Q: What does r²SCAN give for BaCaAg4 (space group P6/mmm)?
A: The superconducting temperature at other mu star (0.10) is 0.00 K and the superconducting temperature at other mu star (0.16) is 0.00 K.

Task: estimate the r²SCAN result for LaAlSi2 (space group P-3m1).
Answer: superconducting temperature at other mu star (0.10) 0.73 K and superconducting temperature at other mu star (0.16) 0.00 K

Task: estimate the r²SCAN result for Sc4AgGa3 (space group P4/mmm).
Answer: superconducting temperature at other mu star (0.10) 0.00 K and superconducting temperature at other mu star (0.16) 0.00 K

Task: estimate the r²SCAN result for NiAs-type CuSn (space group P63/mmc).
Answer: superconducting temperature at other mu star (0.10) 0.19 K and superconducting temperature at other mu star (0.16) 0.00 K

Q: What does PBEsol with spin–orbit coupling give for Y2Ir2Cu (space group Immm)?
A: The superconducting temperature at other mu star (0.10) is 1.8 K and the superconducting temperature at other mu star (0.16) is 0.59 K.

Task: estimate the r²SCAN result for SnLa3Te2 (space group No. 71).
Answer: superconducting temperature at other mu star (0.10) 0.00 K and superconducting temperature at other mu star (0.16) 0.00 K

Task: estimate the PBEsol with spin–orbit coupling result for GaPtTh (space group No. 189).
Answer: superconducting temperature at other mu star (0.10) 0.00 K and superconducting temperature at other mu star (0.16) 0.00 K

Q: What does r²SCAN give for GaInRh4Sc2 (space group No. 123)?
A: The superconducting temperature at other mu star (0.10) is 0.00 K and the superconducting temperature at other mu star (0.16) is 0.00 K.